Calculated properties

[DFT (PBEsol)] TaNb₂C₂ (P4/mbm): cell volume = 118.6 Å³, number of formula units Z = 2
[SCAN] YAuGe (P6₃mc): cell volume V = 122.9 Å³, number of atoms in the cell = 6, volume per atom = 20.48 Å³
[SOGGA] BaSrPt2Te2 (Imm2): cell volume V = 638.3 Å³, number of formula units Z = 4
[DFT (LDA)] ordered In₀.₂Ga₀.₈Sb (Imm2): cell volume = 578.4 Å³, number of atoms in the cell = 20
[rev-vdW-DF2] Bi2Po3 (R-3m): unit-cell volume (hexagonal axes, 15 atoms) = 555.9 Å³, volume per atom = 37.06 Å³
[hybrid DFT (HSE06)] Zr6SeS3 (Amm2): volume of the conventional unit cell (20 atoms) = 399.4 Å³
[DFT (r2SCAN)] SrSn₂ (P3̄m1): conventional cell volume (3 atoms) = 99.33 Å³
[MACE-MPA-0 (machine-learned potential)] beta1-Cu₃Al: volume of the unit cell = 199.5 Å³, number of atoms in the cell = 16